Simulation summary

With r2SCAN+rVV10, we obtain for monoclinic LaAuS2 (P2_1/m) an energy above the convex hull of 140 meV/atom, an E_coh of 5.05 eV/atom, a mass per unit volume of 6.01 g/cc and a formation energy per atom including spin-orbit coupling of -1.490 eV/atom. Calculations on NaLi2YSb2 (P-3m1) with r2SCAN yield an energy above the convex hull of 0.0 meV/atom, an E_coh of 3.18 eV/atom, a mass per unit volume of 4.48 g/cc and a formation energy per atom including spin-orbit coupling of -0.937 eV/atom. With r2SCAN, we obtain for monoclinic Ba5SiO4Cl6 (C2/c) an energy above the convex hull of 0.0 meV/atom, an E_coh of 5.22 eV/atom and a mass per unit volume of 4.12 g/cc. With r2SCAN+U+rVV10, we obtain for monoclinic K2TlCrBr6 (P2_1/c) an energy above the convex hull of 21 meV/atom, a mass per unit volume of 4.26 g/cc and a formation energy per atom including spin-orbit coupling of -1.348 eV/atom.